{"formula": "orthorhombic PtCuPS₂", "sg": "No. 36", "xc": "MACE-MPA-0 (machine-learned potential)", "unit cell volume (20 atoms) [Å³]": 340.0, "volume per atom [Å³]": 17.00}